Computed values

According to r2SCAN+rVV10, Bi2TiO5 (Cmc21) has a net moment of 0.0 μB per atom.

At the r2SCAN+rVV10 level, Ba2Eu2Sb2O (I4/mmm) shows a net moment of 2.0 μB per atom.